Pd₂Zn₁₁ (space group I4̄3m, no. 217); r²SCAN; lowest optical vibration at Γ 34 cm⁻¹; highest vibration at Γ, without the longitudinal shift 233 cm⁻¹
Rb2Sb3Te6 (space group C2/m), (021) surface; r2SCAN+rVV10; surface energy 0.24 J/m²
Hf₃TaN₂ (space group Cmcm, no. 63); r²SCAN; colour CIELAB (L*) 71; colour CIELAB (a*) 4; colour CIELAB (b*) -5; colour CIELAB (C*) 6
SrCaZnAl (space group F-43m); r²SCAN; states at the Fermi level 0.61 per eV per atom
CrCl₃(0001)/GaS(0001) junction; r2SCAN+rVV10 with HSE06 band edges; valence offset (film less substrate) -2.39 eV; conduction offset (film less substrate) -0.76 eV
Al4CO4 (space group Cmc21), interstitial C; r2SCAN with HSE06 band edges; unpaired electrons (charge +2) 0.00; unpaired electrons (charge +1) 1; unpaired electrons (charge 0) 2; unpaired electrons (charge -1) 1; unpaired electrons (charge -2) 0.00
NaLiTe (space group Pnma, no. 62); r2SCAN+rVV10; isochoric specific heat at 298 K 0.442 J/(g K)
Mg₈CuGa₂ (space group C2/m, no. 12); r²SCAN; states at the Fermi level 0.32 per eV per atom
K₆Au₂IBr₃ (space group C2, no. 5); r2SCAN+D4 (remark: doubtful: it includes the strain energy of another functional's geometry); formation energy -1.42 eV per atom
RuAu₇ (space group I4/mmm, no. 139); GGA-PBEsol; net magnetic moment 0.00 μB per atom
La2Zn2Al3 (space group C2/m); r²SCAN; width of hyperbolic range 0.00 eV; mean interband ε2 from 800 to 2500 nm 35
TlCrTeO₆ (space group P3̄1c, no. 163); r²SCAN; mean Bader basin volume (Tl) 15.7 Å³; mean Bader basin volume (Cr) 7.6 Å³; mean Bader basin volume (Te) 8.6 Å³; mean Bader basin volume (O) 12.8 Å³